Calculated properties

## AuSb in P21/m
PBEsol results
average distance from the Sb site to its 6 nearest neighbors: 2.885 Å

## R-3m LiPb(11-20) on Fm-3m NaF(100), fit 2
r²SCAN+rVV10 results
remark: this method failed a lab check: work of separation
ideal work of separation (W_sep): 0.311 J/m2

## cubic ErSb (100) on a monoclinic Ag2SiS3 (001) substrate
r²SCAN+rVV10 with HSE06 band edges results
remark: this method failed a lab check: a barrier's change between two metals on one substrate; 4f levels left out
Schottky barrier to the conduction band: 0.84 eV
Schottky barrier to the valence band: 1.66 eV

## Ca3 Zn1 in P-6m2
MACE-MPA-0 (machine-learned potential) results
frequency of the lowest Γ-point optical mode (negative values denote imaginary frequencies): 56.29 1/cm

## Au8 Mg1 Pt2 in C2/m
r2SCAN results
⟨V_Bader⟩(Mg): 5.5 Å^3
⟨V_Bader⟩(Pt): 17.1 Å^3
⟨V_Bader⟩(Au): 18.3 Å^3

## Hf1 Mg4 N4 in P1
r2SCAN results
mean atomic volume: 11.9 Å³/atom

## M-type holmium tantalate
r2SCAN results
remark: without LO-TO splitting
maximum zone-center phonon frequency (no LO-TO splitting): 823 1/cm

## Mo1 Pt2 Rh1 in Pmm2
r2SCAN results
R(450 nm): 72 %
R(550 nm): 71 %
R(633 nm): 68 %
R(650 nm): 68 %

## As3 Cd2 P1 Si2 in C2, (100) facet, terminated by half a plane of As over CdSi, from the bulk band edges
r2SCAN results
valence band maximum below the vacuum level: 5.43 eV

## F7 P1 Sr1 in P-1
r²SCAN shifted to the HSE06 gap results
refractive index n at 35° from [010] (λ = 589 nm): 1.40
RI at 589 nm (vibration direction 32° from a): 1.42
principal refractive index at 589 nm (axis inclined 55° to c): 1.42

## Ag1 Ge4 Mn5 in Cm
r2SCAN results
mean atomic volume: 15.5 Å³/atom

## P1 Si1 Ti4 in P4/mcc
r2SCAN results
distance between nearest phosphorus atoms: 2.47 Å
distance between nearest silicon atoms: 2.47 Å
Ti–P nearest-neighbor distance: 2.56 Å

## C5H6OS2 in P2_1/c
r²SCAN+rVV10 results
calculated Eg (direct): 3.42 eV

## beta-Si3N4 in P63/m, Al on Si's site next to Al on Si's site
HSE06 results
net magnetic moment of the defect with charge 0: 0 μ_B
net magnetic moment of the defect with charge -1: 1 μ_B
net magnetic moment of the defect with charge -2: 0 μ_B

## Na3CmF8 in I4/mmm
r2SCAN results
R(450 nm): 9 %
R(550 nm): 8 %
R(633 nm): 6 %
R(650 nm): 5 %

## Li1 Zr3 in P6_3/mmc
PET-OMAD-S (machine-learned potential) results
mean atomic volume: 20.3 Å³/atom

## BeMg3S4 in I-42m
HSE03 results
calculated band gap: 4.31 eV

## RbNa2GeF8 in P2/m
r2SCAN results
F 2p electron count per atom (filled states): 5.6
barycentre of the filled part of the F 2p band referenced to the valence band edge Ev: -1.30 eV

## P63/mmc MoS2(0001) on Pbam Bi2Al4O9(010)
r²SCAN+rVV10 results
ideal work of separation (W_sep): 0.178 J/m2
shortest film–substrate distance: 3.46 Å
interface dipole Δ: 0.0574 eV

## Bi2WO6 (bismuth tungstate) in P4_2/mnm, free holes
r²SCAN + SOC results
peak thermoelectric power factor per relaxation time at 300 K: 19 ×10¹⁰ W/(m K² s)
peak thermoelectric power factor per relaxation time at 600 K: 47 ×10¹⁰ W/(m K² s)
peak thermoelectric power factor per relaxation time at 900 K: 67 ×10¹⁰ W/(m K² s)

## amorphous Al57B43 oxide
r²SCAN+rVV10 results
remark: a learned potential made the glass
harmonic heat capacity at 500 K: 1.10 J/g·K
harmonic heat capacity at 600 K: 1.17 J/g·K

## rock-salt HoAs (100)/orthorhombic P (010)
r²SCAN+rVV10 results
shortest film–substrate distance: 3.17 Å
interface dipole Δ: -0.38 eV

## In1 Pd1 Ti4 in P4/mmm
r2SCAN results
real permittivity ε′ at 633 nm: -3.0
imaginary relative permittivity (2nk) at 633 nm: 30

## Ba2 Mn1 O6 Ta1 in Fm-3m
HSE06 results
remark: not the ground state
calculated band gap: 0.00 eV